Calculated properties

Formula  Symmetry  System  Functional  Remark  Lowest optical phonon at the zone centre (negative if imaginary) [cm⁻¹]
GdTi2Mn3  P4/mmm  -  MACE-MPA-0 (machine-learned potential)  not the ground state  65.55
seleninyl difluoride  Pca21, orthorhombic  under 2 GPa pressure  r²SCAN+D3(BJ)  -  46.63
L12 TiNi3  Pm-3m, cubic  -  DFT (r2SCAN)  -  204.6
SC16 gallium monoarsenide  -  +3% [001] uniaxial strain  Tersoff (force field)  -  71.42